Computed values

Crystal, Space group, Method, Result
monoclinic NiCo₂Te₄, No. 12, r2SCAN, partial DOS of Ni 3d states at EF per eV and Ni atom 0.58; partial DOS of Co 3d states at EF per eV and Co atom 0.39; partial DOS of Te 5s states at EF per eV and Te atom 0.019; partial DOS of Te 5p states at EF per eV and Te atom 0.25
orthorhombic Rb₂CdGaSb₂, No. 72, r2SCAN+rVV10, partial DOS of Cd 4d states at EF per eV and Cd atom 0.002; partial DOS of Ga 4s states at EF per eV and Ga atom 0.20; partial DOS of Ga 4p states at EF per eV and Ga atom 0.050; partial DOS of Sb 5s states at EF per eV and Sb atom 0.005; partial DOS of Sb 5p states at EF per eV and Sb atom 0.12
tetragonal CrRh₆Al, No. 123, r2SCAN, partial DOS of Cr 3d states at EF per eV and Cr atom 1.05; partial DOS of Rh 4d states at EF per eV and Rh atom 0.81; partial DOS of Al 3p states at EF per eV and Al atom 0.099
orthorhombic Ca₅Mg₂Ni₂, No. 64, r2SCAN, partial DOS of Ca 3d states at EF per eV and Ca atom 0.45; partial DOS of Ni 3d states at EF per eV and Ni atom 0.28
monoclinic Zr₃C₂O, No. 12, r2SCAN, partial DOS of Zr 4d states at EF per eV and Zr atom 0.42; partial DOS of C 2p states at EF per eV and C atom 0.087; partial DOS of O 2p states at EF per eV and O atom 0.094
orthorhombic V₃W₂Mo₃, No. 71, r2SCAN, partial DOS of V 3d states at EF per eV and V atom 0.56; partial DOS of W 5d states at EF per eV and W atom 0.28; partial DOS of Mo 4d states at EF per eV and Mo atom 0.25
monoclinic La₂RhSi, No. 11, r2SCAN, partial DOS of La 5d states at EF per eV and La atom 0.96; partial DOS of La 4f states at EF per eV and La atom 0.085; partial DOS of Rh 4d states at EF per eV and Rh atom 0.33; partial DOS of Si 3p states at EF per eV and Si atom 0.27
monoclinic Rb₂LaPaSe₄, No. 10, r2SCAN+rVV10, partial DOS of La 5d states at EF per eV and La atom 0.34; partial DOS of La 4f states at EF per eV and La atom 0.053; partial DOS of Pa 6d states at EF per eV and Pa atom 0.75; partial DOS of Pa 5f states at EF per eV and Pa atom 1.61; partial DOS of Se 4p states at EF per eV and Se atom 0.037
triclinic La₈Co₃Pt, No. 1, r2SCAN, partial DOS of La 5d states at EF per eV and La atom 0.68; partial DOS of La 4f states at EF per eV and La atom 0.066; partial DOS of Co 3d states at EF per eV and Co atom 0.43; partial DOS of Pt 5d states at EF per eV and Pt atom 0.13
orthorhombic NbVMn, No. 74, r2SCAN, partial DOS of Nb 4d states at EF per eV and Nb atom 0.53; partial DOS of V 3d states at EF per eV and V atom 0.59; partial DOS of Mn 3d states at EF per eV and Mn atom 0.48
tetragonal Sr₅In₄Ga, No. 123, r2SCAN, partial DOS of Sr 4d states at EF per eV and Sr atom 0.36; partial DOS of In 5s states at EF per eV and In atom 0.043; partial DOS of In 5p states at EF per eV and In atom 0.56; partial DOS of Ga 4s states at EF per eV and Ga atom 0.039; partial DOS of Ga 4p states at EF per eV and Ga atom 0.62
MgPd5Cu4, P4/mmm, r2SCAN, partial DOS of Pd 4d states at EF per eV and Pd atom 0.18; partial DOS of Cu 3d states at EF per eV and Cu atom 0.18
orthorhombic Cu₅AgAl₂, No. 55, r2SCAN, partial DOS of Cu 3d states at EF per eV and Cu atom 0.092; partial DOS of Ag 4d states at EF per eV and Ag atom 0.060; partial DOS of Al 3p states at EF per eV and Al atom 0.51
orthorhombic La₃Rh₂Al₉, No. 71, r2SCAN, partial DOS of La 5d states at EF per eV and La atom 0.60; partial DOS of La 4f states at EF per eV and La atom 0.059; partial DOS of Rh 4d states at EF per eV and Rh atom 0.49; partial DOS of Al 3p states at EF per eV and Al atom 0.25
Pd2ZnAl6, C2/m, r2SCAN, partial DOS of Pd 4d states at EF per eV and Pd atom 0.18; partial DOS of Zn 3d states at EF per eV and Zn atom 0.015; partial DOS of Al 3p states at EF per eV and Al atom 0.20
Y3GeTe2, C2/m, r2SCAN+rVV10, partial DOS of Y 4d states at EF per eV and Y atom 0.56; partial DOS of Ge 4s states at EF per eV and Ge atom 0.003; partial DOS of Ge 4p states at EF per eV and Ge atom 0.083; partial DOS of Te 5s states at EF per eV and Te atom 0.003; partial DOS of Te 5p states at EF per eV and Te atom 0.064
filled skutterudite LaRu₄As₁₂, -, r2SCAN, partial DOS of La 5d states at EF per eV and La atom 0.12; partial DOS of La 4f states at EF per eV and La atom 0.21; partial DOS of Ru 4d states at EF per eV and Ru atom 0.41; partial DOS of As 4s states at EF per eV and As atom 0.011; partial DOS of As 4p states at EF per eV and As atom 0.36
La2PdPt3Ga2, P3m1, r2SCAN, partial DOS of La 5d states at EF per eV and La atom 0.49; partial DOS of La 4f states at EF per eV and La atom 0.078; partial DOS of Pd 4d states at EF per eV and Pd atom 0.14; partial DOS of Pt 5d states at EF per eV and Pt atom 0.16; partial DOS of Ga 4s states at EF per eV and Ga atom 0.049; partial DOS of Ga 4p states at EF per eV and Ga atom 0.53
cubic Sc₆Zn₂ON, No. 225, r2SCAN, partial DOS of Sc 3d states at EF per eV and Sc atom 0.61; partial DOS of Zn 3d states at EF per eV and Zn atom 0.015; partial DOS of O 2p states at EF per eV and O atom 0.010; partial DOS of N 2p states at EF per eV and N atom 0.012
tetragonal La₂Cu₄AuGe₃, No. 115, r2SCAN, partial DOS of La 5d states at EF per eV and La atom 0.61; partial DOS of La 4f states at EF per eV and La atom 0.087; partial DOS of Cu 3d states at EF per eV and Cu atom 0.12; partial DOS of Au 5d states at EF per eV and Au atom 0.078; partial DOS of Ge 4s states at EF per eV and Ge atom 0.023; partial DOS of Ge 4p states at EF per eV and Ge atom 0.38
monoclinic WTe₃, No. 14, r2SCAN+rVV10, partial DOS of W 5d states at EF per eV and W atom 0.50; partial DOS of Te 5s states at EF per eV and Te atom 0.008; partial DOS of Te 5p states at EF per eV and Te atom 0.17
orthorhombic Hf₂RhIr, No. 63, r2SCAN, partial DOS of Hf 5d states at EF per eV and Hf atom 0.23; partial DOS of Rh 4d states at EF per eV and Rh atom 0.16; partial DOS of Ir 5d states at EF per eV and Ir atom 0.29
orthorhombic Sc₅CoAg₂, No. 55, r2SCAN, partial DOS of Sc 3d states at EF per eV and Sc atom 0.89; partial DOS of Co 3d states at EF per eV and Co atom 0.35; partial DOS of Ag 4d states at EF per eV and Ag atom 0.074
rhombohedral Y₂InC, No. 166, r2SCAN, partial DOS of Y 4d states at EF per eV and Y atom 0.45; partial DOS of In 5s states at EF per eV and In atom 0.058; partial DOS of In 5p states at EF per eV and In atom 1.01; partial DOS of C 2p states at EF per eV and C atom 0.14
tetragonal Nb₂MnRh₉, No. 123, r2SCAN, partial DOS of Nb 4d states at EF per eV and Nb atom 0.44; partial DOS of Mn 3d states at EF per eV and Mn atom 0.49; partial DOS of Rh 4d states at EF per eV and Rh atom 0.71
tetragonal SrAg₄Sn₂, No. 136, r2SCAN, partial DOS of Sr 4d states at EF per eV and Sr atom 0.54; partial DOS of Ag 4d states at EF per eV and Ag atom 0.090; partial DOS of Sn 5s states at EF per eV and Sn atom 0.032; partial DOS of Sn 5p states at EF per eV and Sn atom 1.05
rhombohedral Sc₂PS, No. 166, r2SCAN, partial DOS of Sc 3d states at EF per eV and Sc atom 0.62; partial DOS of P 3p states at EF per eV and P atom 0.062; partial DOS of S 3p states at EF per eV and S atom 0.067
tetragonal Cu₂MgSnSe₄, No. 111, r2SCAN, partial DOS of Cu 3d states at EF per eV and Cu atom 0.069; partial DOS of Sn 5s states at EF per eV and Sn atom 0.007; partial DOS of Sn 5p states at EF per eV and Sn atom 0.002; partial DOS of Se 4p states at EF per eV and Se atom 0.039
monoclinic Ca₄RhGe, No. 15, r2SCAN, partial DOS of Ca 3d states at EF per eV and Ca atom 0.32; partial DOS of Rh 4d states at EF per eV and Rh atom 0.18; partial DOS of Ge 4s states at EF per eV and Ge atom 0.020; partial DOS of Ge 4p states at EF per eV and Ge atom 0.43
orthorhombic YBi₂, No. 62, r2SCAN+rVV10, partial DOS of Y 4d states at EF per eV and Y atom 0.51; partial DOS of Bi 6s states at EF per eV and Bi atom 0.027; partial DOS of Bi 6p states at EF per eV and Bi atom 0.48
hexagonal GdCuSn, No. 186, r2SCAN, partial DOS of Gd 5d states at EF per eV and Gd atom 0.19; partial DOS of Gd 4f states at EF per eV and Gd atom 0.010; partial DOS of Cu 3d states at EF per eV and Cu atom 0.030; partial DOS of Sn 5s states at EF per eV and Sn atom 0.002; partial DOS of Sn 5p states at EF per eV and Sn atom 0.071
orthorhombic SrCu₂Ga₅, No. 71, r2SCAN, partial DOS of Sr 4d states at EF per eV and Sr atom 0.26; partial DOS of Cu 3d states at EF per eV and Cu atom 0.097; partial DOS of Ga 4s states at EF per eV and Ga atom 0.077; partial DOS of Ga 4p states at EF per eV and Ga atom 0.24